formula & symmetry & method & result \\
\hline
Na$_3$Sc$_3$SnSe$_8$ & R$\bar{3}$m & r2SCAN+rVV10 & principal component of the electric field gradient at the sodium site -0.22 ×10²¹ V/m²; Na-site field-gradient asymmetry parameter 0.66; size of the Na NMR quadrupolar coupling C$_Q$ 0.544 MHz; max. NQR freq. (Na) 0.291 MHz; principal component of the electric field gradient at the scandium site -0.26 ×10²¹ V/m²; Sc-site field-gradient asymmetry parameter 0.50 \\
azurite Cu$_3$(CO$_3$)$_2$(OH)$_2$ & - & r2SCAN+U & principal component of the electric field gradient at the hydrogen site 3.81 ×10²¹ V/m²; H-site field-gradient asymmetry parameter 0.02; size of the H NMR quadrupolar coupling C$_Q$ 0.263 MHz; max. NQR freq. (H) 0.199 MHz; principal component of the electric field gradient at the carbon site 2.70 ×10²¹ V/m²; C-site field-gradient asymmetry parameter 0.13 \\
Sr$_6$NiIr & C2/m & r2SCAN+rVV10 & principal component of the electric field gradient at the nickel site 0.38 ×10²¹ V/m²; Ni-site field-gradient asymmetry parameter 0.17; size of the Ni NMR quadrupolar coupling C$_Q$ 1.48 MHz; max. NQR freq. (Ni) 0.745 MHz \\
ordered Cs$_{0.8}$K$_{0.2}$I & I4/mmm & r2SCAN+rVV10 & principal component of the electric field gradient at the potassium site -0.72 ×10²¹ V/m²; K-site field-gradient asymmetry parameter 0.00; size of the K NMR quadrupolar coupling C$_Q$ 1.05 MHz; max. NQR freq. (K) 0.526 MHz \\
Cu$_5$AuAl$_2$ & Pbam & r2SCAN meta-GGA & principal component of the electric field gradient at the aluminum site -0.27 ×10²¹ V/m²; Al-site field-gradient asymmetry parameter 0.17; size of the Al NMR quadrupolar coupling C$_Q$ 0.942 MHz; max. NQR freq. (Al) 0.281 MHz \\
La2H4Se & R-3m & r2SCAN meta-GGA & principal component of the electric field gradient at the lanthanum site 6.26 ×10²¹ V/m²; La-site field-gradient asymmetry parameter 0.00; size of the La NMR quadrupolar coupling C$_Q$ 31.2 MHz; max. NQR freq. (La) 6.68 MHz; principal component of the electric field gradient at the selenium site 1.11 ×10²¹ V/m²; Se-site field-gradient asymmetry parameter 0.00 \\
La$_2$Pd$_9$Sn$_4$ & P$\bar{3}$m1 & r2SCAN meta-GGA & principal component of the electric field gradient at the lanthanum site -5.86 ×10²¹ V/m²; La-site field-gradient asymmetry parameter 0.00; size of the La NMR quadrupolar coupling C$_Q$ 29.2 MHz; max. NQR freq. (La) 6.26 MHz \\
C$_9$H$_{19}$AlN$_2$ & Pmmn & r2SCAN+rVV10 & principal component of the electric field gradient at the nitrogen site 5.68 ×10²¹ V/m²; N-site field-gradient asymmetry parameter 0.10; size of the N NMR quadrupolar coupling C$_Q$ 2.81 MHz; max. NQR freq. (N) 2.18 MHz; principal component of the electric field gradient at the aluminum site 4.54 ×10²¹ V/m²; Al-site field-gradient asymmetry parameter 0.58 \\
CuP$_4$Se$_3$Cl & P2$_1$/c & r2SCAN+rVV10 & principal component of the electric field gradient at the copper site -1.38 ×10²¹ V/m²; Cu-site field-gradient asymmetry parameter 0.77; size of the Cu NMR quadrupolar coupling C$_Q$ 7.35 MHz; max. NQR freq. (Cu) 4.02 MHz; principal component of the electric field gradient at the chlorine site 9.83 ×10²¹ V/m²; Cl-site field-gradient asymmetry parameter 0.79 \\
Ga4Bi3As & R3m & r2SCAN+rVV10 & principal component of the electric field gradient at the arsenic site -6.78 ×10²¹ V/m²; As-site field-gradient asymmetry parameter 0.00; size of the As NMR quadrupolar coupling C$_Q$ 51.0 MHz; max. NQR freq. (As) 25.5 MHz \\
KAuTe$_3$ & C2/c & r2SCAN+rVV10 & principal component of the electric field gradient at the potassium site -0.96 ×10²¹ V/m²; K-site field-gradient asymmetry parameter 0.55; size of the K NMR quadrupolar coupling C$_Q$ 1.40 MHz; max. NQR freq. (K) 0.733 MHz \\
CsCo$_2$P$_2$ & I4/mmm & r2SCAN meta-GGA & principal component of the electric field gradient at the cesium site -12.0 ×10²¹ V/m²; Cs-site field-gradient asymmetry parameter 0.00; size of the Cs NMR quadrupolar coupling C$_Q$ 0.993 MHz; max. NQR freq. (Cs) 0.213 MHz; principal component of the electric field gradient at the cobalt site -1.93 ×10²¹ V/m²; Co-site field-gradient asymmetry parameter 0.00 \\
NiPt3B & R-3m & r2SCAN meta-GGA & principal component of the electric field gradient at the nickel site -6.63 ×10²¹ V/m²; Ni-site field-gradient asymmetry parameter 0.08; size of the Ni NMR quadrupolar coupling C$_Q$ 26.0 MHz; max. NQR freq. (Ni) 13.0 MHz; B-site field-gradient asymmetry parameter 0.05 \\
Sr2Fe2F10·H2O & Cmce & r2SCAN+U & principal component of the electric field gradient at the oxygen site -12.9 ×10²¹ V/m²; O-site field-gradient asymmetry parameter 0.65; size of the O NMR quadrupolar coupling C$_Q$ 8.01 MHz; max. NQR freq. (O) 2.24 MHz; principal component of the electric field gradient at the hydrogen site 3.20 ×10²¹ V/m²; H-site field-gradient asymmetry parameter 0.13 \\
K$_2$EuF$_5$ & Pnma & r2SCAN meta-GGA & principal component of the electric field gradient at the potassium site 1.37 ×10²¹ V/m²; K-site field-gradient asymmetry parameter 0.85; size of the K NMR quadrupolar coupling C$_Q$ 2.00 MHz; max. NQR freq. (K) 1.11 MHz \\
LaCuAl & C2/m & r2SCAN meta-GGA & principal component of the electric field gradient at the lanthanum site 14.0 ×10²¹ V/m²; La-site field-gradient asymmetry parameter 0.04; size of the La NMR quadrupolar coupling C$_Q$ 69.9 MHz; max. NQR freq. (La) 15.0 MHz; principal component of the electric field gradient at the copper site 8.18 ×10²¹ V/m²; Cu-site field-gradient asymmetry parameter 0.18 \\
Ba3CaIrO6 & R-3c & r2SCAN meta-GGA & principal component of the electric field gradient at the barium site -12.1 ×10²¹ V/m²; Ba-site field-gradient asymmetry parameter 0.94; size of the Ba NMR quadrupolar coupling C$_Q$ 69.1 MHz; max. NQR freq. (Ba) 39.3 MHz; principal component of the electric field gradient at the calcium site -5.96 ×10²¹ V/m²; Ca-site field-gradient asymmetry parameter 0.06 \\
CaHfSb & P4/nmm & r2SCAN+rVV10 & principal component of the electric field gradient at the calcium site -1.72 ×10²¹ V/m²; Ca-site field-gradient asymmetry parameter 0.00; size of the Ca NMR quadrupolar coupling C$_Q$ 1.70 MHz; max. NQR freq. (Ca) 0.364 MHz; principal component of the electric field gradient at the hafnium site 11.5 ×10²¹ V/m²; Hf-site field-gradient asymmetry parameter 0.00 \\
Ba$_2$CuSn$_2$F$_{14}$ & C2/c & r2SCAN+U & principal component of the electric field gradient at the barium site -7.24 ×10²¹ V/m²; Ba-site field-gradient asymmetry parameter 0.80; size of the Ba NMR quadrupolar coupling C$_Q$ 41.3 MHz; max. NQR freq. (Ba) 22.8 MHz; principal component of the electric field gradient at the copper site 15.1 ×10²¹ V/m²; Cu-site field-gradient asymmetry parameter 0.97 \\
CuMn$_2$Fe$_3$(PO$_4$)$_6$ & P1 & r2SCAN+U & principal component of the electric field gradient at the copper site 1.61 ×10²¹ V/m²; Cu-site field-gradient asymmetry parameter 0.92; size of the Cu NMR quadrupolar coupling C$_Q$ 8.55 MHz; max. NQR freq. (Cu) 4.84 MHz \\
BaAg$_2$Ga & R$\bar{3}$m & r2SCAN meta-GGA & principal component of the electric field gradient at the barium site -11.1 ×10²¹ V/m²; Ba-site field-gradient asymmetry parameter 0.00; size of the Ba NMR quadrupolar coupling C$_Q$ 63.2 MHz; max. NQR freq. (Ba) 31.6 MHz; principal component of the electric field gradient at the silver site 12.3 ×10²¹ V/m²; Ag-site field-gradient asymmetry parameter 0.00 \\
YPt$_7$Sb$_2$ & I4/mmm & r2SCAN meta-GGA & principal component of the electric field gradient at the yttrium site -1.37 ×10²¹ V/m²; Y-site field-gradient asymmetry parameter 0.00; principal component of the electric field gradient at the antimony site -1.59 ×10²¹ V/m²; Sb-site field-gradient asymmetry parameter 0.00; size of the Sb NMR quadrupolar coupling C$_Q$ 20.9 MHz; max. NQR freq. (Sb) 6.27 MHz \\
Sr$_4$MgFe$_2$O$_6$S$_2$ & P$\bar{4}$m2 & r2SCAN meta-GGA & principal component of the electric field gradient at the magnesium site -0.44 ×10²¹ V/m²; Mg-site field-gradient asymmetry parameter 0.00; size of the Mg NMR quadrupolar coupling C$_Q$ 2.14 MHz; max. NQR freq. (Mg) 0.642 MHz; principal component of the electric field gradient at the iron site 3.64 ×10²¹ V/m²; Fe-site field-gradient asymmetry parameter 0.08 \\
Sr2Pt3Si5 & Ibam & r2SCAN meta-GGA & principal component of the electric field gradient at the strontium site 2.64 ×10²¹ V/m²; Sr-site field-gradient asymmetry parameter 0.81; size of the Sr NMR quadrupolar coupling C$_Q$ 19.5 MHz; max. NQR freq. (Sr) 3.06 MHz \\